First-principles data

| Compound | Symmetry | Method | Remark | Result |
|---|---|---|---|---|
| Ge$_{2}$TeSe$_{2}$ | Cc | r2SCAN+rVV10 | - | conventional cell volume (Z = 4) 703.6 Å³ |
| ScSeF | C2/m | SevenNet-0+D3(BJ) (machine-learned potential) | - | unit-cell volume (12 atoms) 214.4 Å³ |
| Sr$_{2}$PtGe | R3m | DFT (LDA) | - | cell volume (hexagonal axes) 372.5 Å³; number of atoms in the cell 12 |
| Mg2ReB6 | P6/mmm | DFT-PBEsol | - | conventional cell volume (Z = 1) 81.53 Å³ |
| Ag$_{3}$Sb | Pmmn | CHGNet 0.3.0 (machine-learned potential) | - | cell volume V (8 atoms) 159.3 Å³ |
| MgCdB$_{4}$ | Pmmm | DFT-r2SCAN | - | volume of the conventional unit cell 61.98 Å³; number of formula units Z 1 |
| CdZn3Te4 | P-4m2 | Stillinger-Weber (force field) | - | cell volume V (8 atoms) 237.7 Å³ |
| ScAlO$_{3}$ | C2/m | rigid-ion Morse (force field) | - | cell volume 218.0 Å³; number of atoms in the cell 20 |
| Hf2TiC3 | Immm | DFT-PBEsol | - | volume of the unit cell (Z = 2) 138.2 Å³ |
| Rh$_{2}$TiGe | I4/mmm | DFT-r2SCAN | - | volume of the unit cell 112.6 Å³; number of atoms in the cell 8; volume per atom 14.08 Å³ |
| GeZrO3 | R3m | DFT-PBEsol | - | volume of the conventional unit cell (hexagonal axes) 212.7 Å³; number of formula units Z 3 |
| NbRhAl$_{2}$ | Cmmm | DFT-PBEsol | - | unit cell volume 117.9 Å³; number of atoms in the cell 8; volume per atom 14.73 Å³ |
| K$_{4}$GeSe$_{4}$ | P-43n | r2SCAN+rVV10 | - | conventional cell volume 2297 Å³; number of formula units Z 8 |
| InGaNAs | R3m | DFT (LDA) | - | conventional cell volume (hexagonal axes) 219.1 Å³; number of atoms in the cell 12; volume per atom 18.25 Å³ |
| HfTaB$_{2}$ | P4/mmm | DFT-PBEsol | - | volume of the conventional unit cell (4 atoms) 50.69 Å³; volume per atom 12.67 Å³ |
| Ir2ZnGa | Fm-3m | rSCAN | - | unit cell volume (Z = 4) 218.7 Å³ |
| HfTiO4 | P21/m | MACE-MPA-0+D3(BJ) (machine-learned potential) | doubtful | conventional cell volume 228.0 Å³; number of atoms in the cell 12; volume per atom 19.00 Å³ |
| Rb$_{2}$BaPbBr$_{6}$ | P2$_{1}$/c | r2SCAN+rVV10 | - | volume of the conventional unit cell (20 atoms) 778.4 Å³ |
| RbBaP | F-43m | DFT (LDA) | - | volume of the unit cell 433.7 Å³; number of formula units Z 4; volume per atom 36.14 Å³ |
| Rb$_{2}$KOCl | Cmcm | DFT-PBEsol | - | volume of the conventional unit cell (20 atoms) 567.3 Å³ |
| NbV$_{3}$ | P4/nmm | MS1 | - | unit cell volume 116.0 Å³; number of atoms in the cell 8; volume per atom 14.50 Å³ |
| RbAg$_{2}$NbS$_{4}$ | C2 | r2SCAN+rVV10 | - | unit cell volume 881.6 Å³; number of formula units Z 4 |
| K2BiAsSnS6 | P3 | DFT-r2SCAN | - | volume of the conventional unit cell 298.3 Å³; number of atoms in the cell 11 |
| TaVPt$_{6}$ | Cmmm | DFT-PBEsol | - | volume of the unit cell (16 atoms) 238.7 Å³ |